DFT results

1. Ba2Ga3Al5 (P-4m2): r2SCAN meta-GGA electric field gradient V_zz at Ba 3.90 ×10²¹ V/m², electric field gradient asymmetry η at the barium nucleus 0.19, unsigned quadrupole coupling constant (QCC) of Ba 22.2 MHz, frequency of the uppermost Ba NQR line 11.2 MHz
2. Al3 Au2 Y3 (P31m, #157), nickel dopant on a gold site, site fraction 1/6: DFT-LDA mean density of states in a window of roughly ±0.4 eV centred on E_F 0.660 states/eV per atom
3. Hf1 Mg1 N2 (R-3m, #166): G0W0 with spin-orbit coupling calculated bandgap energy 2.33 eV
4. Te1 Ti7 (Fm-3m, #225), at 9 GPa: HSE06 hybrid DFT mean density of states in a window of roughly ±0.2 eV centred on E_F 0.891 states/eV per atom
5. a-Ge26S74: r²SCAN with HSE06's shift (remark: a learned potential made the glass) RI at 1550 nm 2.034
6. Ge1 Rb1 Te3 V1 (P21/m, #11): r²SCAN+SOC orbital moment μ_L of V for b-axis magnetisation -0.010 Bohr magnetons
7. Al3 Ge2 Mn1 Sc3 (P-62m, #189): r2SCAN meta-GGA shear elastic modulus 72.2 GPa, Young's modulus of elasticity 174 GPa, Poisson's ratio 0.20, mass per unit volume 4.41 g cm⁻³, B 98.2 GPa, A_U 0.34
8. double perovskite Sr2ScSbO6 (P21/c, #14), silicon dopant on an antimony site: r²SCAN with HSE06 band edges (remark: further charges may be stable) (0/-) acceptor level above the valence band 1.42 eV, (0/-) acceptor level below the conduction band 4.29 eV
9. Al1 B6 Bi1 O18 Sr6 (R-3, #148), for T = 600 K: r2SCAN meta-GGA frequency at 50% cumulative lattice thermal conductivity for 100 nm grains 53 cm^-1, frequency at 90% cumulative lattice thermal conductivity for 100 nm grains 215 cm^-1
10. P1 Rh1 Ru1 (Pnma, #62): r2SCAN meta-GGA absorptive part of the interband relative permittivity at 0.5 eV 86, absorptive part of the interband relative permittivity at 0.75 eV 65, absorptive part of the interband relative permittivity at 1 eV 41, absorptive part of the interband relative permittivity at 1.25 eV 35, absorptive part of the interband relative permittivity at 1.5 eV 24, absorptive part of the interband relative permittivity at 2 eV 17
11. Sr2BiGaO5 (Cmc21): r²SCAN+SOC SOC-induced valence-band spin splitting 2 meV, conduction-band spin splitting Δ_c 18 meV, conduction-band spin-splitting coefficient α 0.29 eV Å
12. SrPbSiS4 (P21/m): r²SCAN+rVV10 electron effective mass along the b axis 0.51 mₑ, electron effective mass along a direction 7° from [101] 1.1 mₑ, m_e* at 20° from a 2.2 mₑ
13. SiO2 (001) [P41212] on half-Heusler LiZnN (100), lattice match 2: r²SCAN+rVV10 with HSE06 band edges valence band lineup (SiO2 measured from LiZnN) -4.48 eV, conduction band lineup (SiO2 measured from LiZnN) 1.18 eV
14. Au1 In4 Pt1 (P4/mmm, #123): r2SCAN meta-GGA free-carrier plasma energy without interband screening 7.53 eV, minimum unscreened plasma energy over polarizations 7.36 eV, lowest plasmon energy 11.02 eV, plasmonic quality factor −ε_1/ε_2 at 633 nm 0.75, α_s (opaque sample) 26 %, visible light transmittance of a 10 nm film 32 %
15. Ge4 Ir3 La2 Zn1 (C222, #21), neutral germanium-site vacancy (site 1 of 3), periodic cell with 30 atoms: r2SCAN meta-GGA average outward relaxation of the first-neighbor shell around the defect -0.677 Å, largest displacement of a host atom 0.680 Å
16. Ag3 In1 La2 Zn4 (P-4m2, #115): r2SCAN meta-GGA L* value 81, a* -2, b* 8, CIELAB chroma 8
17. Au1 Cl3 Cs1 (Pm-3m, #221), 197Au Mössbauer resonance: r²SCAN+rVV10 ΔE_Q(Au) 0.00 mm/s
18. Cu3 Sc1 (P63/mmc, #194): r2SCAN meta-GGA cell volume per atom 14.2 Å³ per atom
19. Hf1 S4 W1 (P21, #4): PET-OMat-S+D3(BJ) (machine-learned potential) cell volume per atom 17.4 Å³ per atom
20. Ca2 O6 Ru1 Sn1 (P21/c, #14), 99Ru Mössbauer resonance: r2SCAN meta-GGA isomer shift at Ru nuclei with respect to a metallic Ru absorber -0.31 mm/s, ruthenium nuclear quadrupole coupling e²Qq 1.30 mm/s, electric field gradient V_zz at Ru 16.7 ×10²¹ V/m², electric field gradient asymmetry η at the ruthenium nucleus 0.05
21. CaNi2Si (P63/mmc): r2SCAN meta-GGA compression modulus 89 GPa
22. Mo4Ru3Al (P4/mmm): PET-OMAD-S (machine-learned potential) (remark: without LO-TO splitting) ω_max(Γ) 349 cm^-1
23. ordered In2.5Ga0.5S4 (I-4, #82), uniaxial strain ε = +2% along [110]: v2-sregTM mean density of states in a window of roughly ±0.4 eV centred on E_F 0.260 states/eV per atom
24. Ga4 La2 Pd3 Zn1 (P-4m2, #115): r2SCAN meta-GGA mean La Bader volume 22.3 Å³, mean Pd Bader volume 22.3 Å³, mean Zn Bader volume 17.0 Å³, mean Ga Bader volume 17.0 Å³